Simulation summary

compound; space group; method; result
MgBiSb2; P21/m; r²SCAN+rVV10; unit cell volume (Z = 2) 226.0 Å³
GeSiTe8Zr2; Pmmm, no. 47; MACE-MPA-0 (machine-learned potential); "volume of the unit cell 376.6 Å³; number of atoms in the cell 12"
AlHNNa; P6_3mc, no. 186; CAM-B3LYP; "volume of the conventional unit cell 89.21 Å³; number of atoms in the cell 8"
LiYbAs; P-62m; r²SCAN; "cell volume V 180.8 Å³; number of atoms in the cell 9"
W2Mo2S5Se3; P3m1; PBE+D3(BJ); cell volume (12 atoms) 218.9 Å³
Au4Lu; I4/m, no. 87; PET-MAD-S 1.6 (machine-learned potential); "cell volume (Z = 2) 187.5 Å³; volume per atom 18.75 Å³"
Li2B4N5H; Pnma; GGA-PBEsol; unit cell volume (Z = 4) 430.6 Å³
N3Sc2Zr; Immm, no. 71; r²SCAN; "unit-cell volume 139.0 Å³; number of atoms in the cell 12"
GeSi2Sn3; I-4m2, no. 119; GFN1-xTB (tight binding); unit cell volume (Z = 2) 332.8 Å³
Al2B6Ni; R-3m, no. 166; GGA-PBE; "cell volume V (hexagonal axes, 27 atoms) 225.6 Å³; volume per atom 8.357 Å³"
spinel cadmium aluminate; -; PBEsol+D4; unit cell volume (Z = 8) 581.4 Å³
CdMgSSe; R3m, no. 160; r²SCAN; "unit cell volume (hexagonal axes) 617.6 Å³; number of formula units Z 6"
B3BeCsO6; Pna2_1, no. 33; r²SCAN; "unit cell volume 559.2 Å³; number of formula units Z 4"
Cr3MoO12; Pmm2; r²SCAN; "unit cell volume 218.0 Å³; number of formula units Z 1; volume per atom 13.62 Å³"
Pb3SSe3Zn; Amm2, no. 38; HSE; "conventional cell volume 450.5 Å³; number of formula units Z 2; volume per atom 28.16 Å³"
CaGeZn; P4/nmm, no. 129; r²SCAN; "cell volume (Z = 2) 125.7 Å³; volume per atom 20.96 Å³"
Ca2ZrSnO6; Amm2; GGA-PBEsol; volume of the conventional unit cell (Z = 2) 273.0 Å³
Co3IrSc4; P4/mmm, no. 123; GGA-PBEsol; "cell volume V 119.9 Å³; number of atoms in the cell 8; volume per atom 14.98 Å³"
V9Nb2; C2/m; PET-OMAD-S (machine-learned potential); "unit-cell volume 303.1 Å³; number of atoms in the cell 22; volume per atom 13.78 Å³"
CIn2KP; P4mm, no. 99; PET-OMat-S (machine-learned potential); "volume of the conventional unit cell (Z = 1) 131.6 Å³; volume per atom 26.33 Å³"
LiClO4 (lithium perchlorate); Pnma, no. 62; LAK; "volume of the conventional unit cell 276.7 Å³; number of formula units Z 4"
MgI2 (magnesium iodide); P6_3/mmc, no. 194; GGA-PBEsol; "unit cell volume 241.7 Å³; number of atoms in the cell 6"
Sr3In2O6; I4/mmm; r²SCAN; volume of the unit cell (Z = 2) 347.9 Å³
GeMg6Si3; Amm2, no. 38; GGA-PBEsol; "cell volume V 382.3 Å³; number of formula units Z 2; volume per atom 19.11 Å³"